[r2SCANh] Sr3VHO4 in Pmmm: total magnetic moment = 0.00 μB/formula unit
[r²SCAN] Mn8Ge (manganese germanide) in Fmmm: total magnetic moment = 0.00 μB/formula unit
[r2SCAN+D4] Lu(OH)2Br in P2_1/m: total magnetic moment = 0.00 μB/formula unit
[r²SCAN] Hf3TaC4 (hafnium tantalum carbide) in Cmmm: total magnetic moment = 0.00 μB/formula unit
[PBEsol+SOC] GdAlH6 (gadolinium aluminum hydride) in R-3m (remark: other calculations of this phase find no net moment): total magnetic moment = 6.95 μB/formula unit
[r2SCAN+rVV10] Cu7S4 (copper sulfide) in Pnma: total magnetic moment = 0.00 μB/formula unit
[r2SCAN+U] CoPtO3 (cobalt platinum oxide) in R-3: total magnetic moment = 0.00 μB/formula unit
[GGA-PBE] MoNiSi in F-43m (remark: another spin order may be lower): total magnetic moment = 1.49 μB/formula unit